Computed values

Pt₃Co₂Fe₃ (Immm, No. 71) was studied in DFT-r2SCAN, where its Fe 3d PDOS per atom integrated over occupied states equals 6.6, its centroid of the occupied Fe 3d PDOS (E_F = 0) equals -3.34 eV, its Co 3d PDOS per atom integrated over occupied states equals 7.7, its centroid of the occupied Co 3d PDOS (E_F = 0) equals -2.58 eV, its Pt 5d PDOS per atom integrated over occupied states equals 9.0 and its centroid of the occupied Pt 5d PDOS (E_F = 0) equals -3.98 eV.
Within DFT-r2SCAN, In₂Au₉Cu (P4/mmm, No. 123) is found to have an In 5p PDOS per atom integrated over occupied states of 2.4 and a centroid of the occupied In 5p PDOS (E_F = 0) of -4.34 eV.
Within DFT-r2SCAN, Al₂AgLaSi (Imm2, No. 44) is found to have a La 5d PDOS per atom integrated over occupied states of 2.3, a centroid of the occupied La 5d PDOS (E_F = 0) of -2.74 eV, a La 4f PDOS per atom integrated over occupied states of 0.2, a centroid of the occupied La 4f PDOS (E_F = 0) of -2.01 eV, an Ag 4d PDOS per atom integrated over occupied states of 9.7 and a centroid of the occupied Ag 4d PDOS (E_F = 0) of -6.05 eV.
Nb₃SI₄Br₃ (P3m1, No. 156) was studied in r2SCAN+rVV10, where its Br 4p PDOS per atom integrated over occupied states equals 5.2 and its normalized first moment of the occupied Br 4p projected density of states about the VBM equals -3.98 eV.
Al₇Cu₁₀ (C2/m, No. 12) was studied in DFT-r2SCAN, where its Cu 3d PDOS per atom integrated over occupied states equals 9.7, its centroid of the occupied Cu 3d PDOS (E_F = 0) equals -3.85 eV, its Al 3p PDOS per atom integrated over occupied states equals 2.5 and its centroid of the occupied Al 3p PDOS (E_F = 0) equals -3.91 eV.
W2Mo3Si3 (Ibam) was studied in DFT-r2SCAN, where its W 5d PDOS per atom integrated over occupied states equals 5.1, its centroid of the occupied W 5d PDOS (E_F = 0) equals -3.31 eV, its Mo 4d PDOS per atom integrated over occupied states equals 5.4, its centroid of the occupied Mo 4d PDOS (E_F = 0) equals -3.22 eV, its Si 3p PDOS per atom integrated over occupied states equals 2.8 and its centroid of the occupied Si 3p PDOS (E_F = 0) equals -4.78 eV.
Sn₂Pd₉Nb (P4/mmm, No. 123) was studied in DFT-r2SCAN, where its Nb 4d PDOS per atom integrated over occupied states equals 3.9, its centroid of the occupied Nb 4d PDOS (E_F = 0) equals -3.67 eV, its Pd 4d PDOS per atom integrated over occupied states equals 9.3, its centroid of the occupied Pd 4d PDOS (E_F = 0) equals -3.43 eV, its Sn 5s PDOS per atom integrated over occupied states equals 1.4 and its centroid of the occupied Sn 5s PDOS (E_F = 0) equals -8.07 eV.
Within r2SCAN+rVV10, CaTeO₃·H₂O (P2₁/c, No. 14) is found to have an O 2p PDOS per atom integrated over occupied states of 5.1 and a normalized first moment of the occupied O 2p projected density of states about the VBM of -2.36 eV.
Within r2SCAN+rVV10, C₈H₉BrN₂O (P2₁, No. 4) is found to have a N 2p PDOS per atom integrated over occupied states of 3.7, a normalized first moment of the occupied N 2p projected density of states about the VBM of -4.80 eV, a Br 4p PDOS per atom integrated over occupied states of 5.0 and a normalized first moment of the occupied Br 4p projected density of states about the VBM of -2.24 eV.
YKGeSe₄ (P2₁, No. 4) was studied in r2SCAN+rVV10, where its K 3p PDOS per atom integrated over occupied states equals 6.0, its normalized first moment of the occupied K 3p projected density of states about the VBM equals -13.33 eV, its Y 4d PDOS per atom integrated over occupied states equals 1.7, its Ge 4s PDOS per atom integrated over occupied states equals 1.2, its normalized first moment of the occupied Ge 4s projected density of states about the VBM equals -9.40 eV and its Ge 4p PDOS per atom integrated over occupied states equals 2.3.
Within r2SCAN+rVV10, Y3In3TiS8 (R-3m) is found to have a S 3p PDOS per atom integrated over occupied states of 4.7 and a centroid of the occupied S 3p PDOS (E_F = 0) of -3.55 eV.
Within DFT-r2SCAN, Zn₄Cu₅V (P4/mmm, No. 123) is found to have a V 3d PDOS per atom integrated over occupied states of 4.0, a centroid of the occupied V 3d PDOS (E_F = 0) of -1.54 eV, a Cu 3d PDOS per atom integrated over occupied states of 9.8, a centroid of the occupied Cu 3d PDOS (E_F = 0) of -3.40 eV, a Zn 3d PDOS per atom integrated over occupied states of 10 and a centroid of the occupied Zn 3d PDOS (E_F = 0) of -7.76 eV.
Ti2Ni3Sn2 (R3m) was studied in DFT-r2SCAN, where its Ti 3d PDOS per atom integrated over occupied states equals 2.9, its centroid of the occupied Ti 3d PDOS (E_F = 0) equals -2.21 eV, its Ni 3d PDOS per atom integrated over occupied states equals 8.9, its centroid of the occupied Ni 3d PDOS (E_F = 0) equals -2.31 eV, its Sn 5s PDOS per atom integrated over occupied states equals 1.4 and its centroid of the occupied Sn 5s PDOS (E_F = 0) equals -8.57 eV.
Within DFT-r2SCAN, α-rhenium dioxide is found to have a Re 5d PDOS per atom integrated over occupied states of 4.7, a centroid of the occupied Re 5d PDOS (E_F = 0) of -4.90 eV, an O 2p PDOS per atom integrated over occupied states of 4.9 and a centroid of the occupied O 2p PDOS (E_F = 0) of -6.42 eV.
L10 FePt (P4/mmm) was studied in DFT-r2SCAN, where its Fe 3d PDOS per atom integrated over occupied states equals 6.5, its centroid of the occupied Fe 3d PDOS (E_F = 0) equals -3.30 eV, its Pt 5d PDOS per atom integrated over occupied states equals 9.0 and its centroid of the occupied Pt 5d PDOS (E_F = 0) equals -3.79 eV.
Within DFT-r2SCAN, TiV2Sn (Ama2) is found to have a Ti 3d PDOS per atom integrated over occupied states of 3.0, a centroid of the occupied Ti 3d PDOS (E_F = 0) of -1.59 eV, a V 3d PDOS per atom integrated over occupied states of 4.0, a centroid of the occupied V 3d PDOS (E_F = 0) of -1.56 eV, a Sn 5s PDOS per atom integrated over occupied states of 1.3 and a centroid of the occupied Sn 5s PDOS (E_F = 0) of -8.57 eV.